Al1 As1 H1 Na1 (P6_3mc, #186) | DFT (LDA) | unit cell volume 142.1 Å³ | number of formula units Z 2
Na2ClBr (R-3m) | MACE-MPA-0+D3(BJ) (machine-learned potential) | unit cell volume (hexagonal axes) 285.1 Å³ | number of formula units Z 3 | volume per atom 23.76 Å³
WMoN (I-4m2) | DFT (r2SCAN) | unit cell volume 144.6 Å³ | number of atoms in the cell 12
lead selenide (Cmcm, #63) | optB86b-vdW | unit cell volume 228.6 Å³ | number of formula units Z 4
monoclinic barium bismuthate (C2/m, #12) | DFT (r2SCAN) | unit cell volume 331.4 Å³ | number of atoms in the cell 20 | volume per atom 16.57 Å³
Bi1 Cr1 Se2 (R-3m, #166) | DFT (r2SCAN) | unit cell volume (hexagonal axes) 297.0 Å³ | number of formula units Z 3 | volume per atom 24.75 Å³
In2GaNpBr6 (R3) | r2SCAN+rVV10 | unit cell volume (hexagonal axes) 1061 Å³ | number of atoms in the cell 30
Au1 N1 Sr1 (Pnma, #62) | r2SCAN+rVV10 | unit cell volume 220.1 Å³ | number of formula units Z 4
Ge1 Si2 Ti2 Zr1 (Cmmm, #65) | rev-vdW-DF2 | unit cell volume 197.0 Å³ | number of atoms in the cell 12
Cs2 K2 S1 Se1 (R3m, #160) | PET-OMAD-S (machine-learned potential) | unit cell volume (hexagonal axes) 730.2 Å³ | number of atoms in the cell 18
O6 Pd1 Sr3 Zn1 (R-3c, #167) | DFT (r2SCAN) | unit cell volume (hexagonal axes, Z = 6) 889.0 Å³
Cu1 Hg2 O6 Te1 (C2/m, #12) | r2SCAN+U | unit cell volume (20 atoms) 247.6 Å³ | volume per atom 12.38 Å³
In1 Sb3 Se4 Te2 (R3m, #160) | DFT (LDA) | unit cell volume (hexagonal axes, Z = 3) 806.2 Å³ | volume per atom 26.87 Å³
tellurantimony (antimony telluride) | MACE-MPA-0 (a learned potential that was trained on PBE), at its own relaxed structure and not DFT's | unit cell volume (hexagonal axes) 512.1 Å³ | number of atoms in the cell 15
Ba16BiAl31O64 (P1) | DFT (r2SCAN) | unit cell volume (Z = 1) 1677 Å³ | volume per atom 14.97 Å³
Ir3 Zn1 (I4/mmm, #139) | PET-OMAD-S (machine-learned potential) | unit cell volume 110.4 Å³ | number of formula units Z 2
Cs6BiSbTe6 (R3m) | DFT (r2SCAN) | unit cell volume (hexagonal axes, Z = 3) 2066 Å³
Al3 As4 In3 N2 (P3m1, #156) | DFT (PBEsol) | unit cell volume 249.0 Å³ | number of formula units Z 1
P1 Ta2 (I4/mcm, #140) | hybrid DFT (HSE06) | unit cell volume 184.7 Å³ | number of formula units Z 4
Hf24 O64 Si7 Sn1 (P-42m, #111) | DFT (r2SCAN) | unit cell volume (96 atoms) 1019 Å³
Ag7 Al1 (I4/mmm, #139) | PET-OMAD-S (machine-learned potential) | unit cell volume 262.5 Å³ | number of formula units Z 2
CuCr2O3 (C2/m) | DFT (PBEsol) | unit cell volume (Z = 4) 239.3 Å³ | volume per atom 9.969 Å³
N2 O1 Ti1 Zn2 (Cmc2_1, #36) | hybrid DFT (HSE06) | unit cell volume 877.7 Å³ | number of formula units Z 12 | volume per atom 12.19 Å³
Be1 Br1 Cl3 Cu2 (Cm, #8) | BEEF-vdW | unit cell volume 315.4 Å³ | number of formula units Z 2
In2 La5 N2 Sc1 (I4/mmm, #139) | r2SCAN+SOC | unit cell volume (Z = 2) 510.7 Å³
alpha-tin monoxide | r2SCAN0 | unit cell volume (Z = 2) 70.84 Å³
La2NiN3 (Immm) | DFT (r2SCAN) | unit cell volume 176.6 Å³ | number of formula units Z 2 | volume per atom 14.72 Å³
ilmenite-type cadmium metastannate | PET-OMAD-S (machine-learned potential) | unit cell volume (hexagonal axes, 30 atoms) 390.4 Å³
Ti4CrFe3 (P4/mmm) | DFT (PBEsol) | unit cell volume 101.7 Å³ | number of atoms in the cell 8
Mn1 Pt6 Sb1 (Fm-3m, #225) | DFT (r2SCAN) | unit cell volume (32 atoms) 505.3 Å³
Li1 P1 Pb1 (P4_2/mmc, #131) | DFT (PBE) | unit cell volume 160.5 Å³ | number of atoms in the cell 6
Mg3Mn2N4 (Cmcm) | DFT (r2SCAN) | unit cell volume (Z = 4) 378.0 Å³